Simulation summary

- rhombohedral LaPaO₄ (R3̄m, #166): hybrid DFT (HSE06) unit cell volume (hexagonal axes) 251.5 Å³, number of atoms in the cell 18
- orthorhombic HfSnO₄ (Cmmm, #65): DFT-PBEsol unit-cell volume 149.6 Å³, number of atoms in the cell 12
- orthorhombic NaLi₃O₂ (Ibam, #72): r2SCANh conventional cell volume 226.3 Å³, number of formula units Z 4, volume per atom 9.430 Å³
- monoclinic Sr₇Mo₄O₁₉ (C2/m, #12): hybrid DFT (HSE06) unit cell volume (60 atoms) 789.0 Å³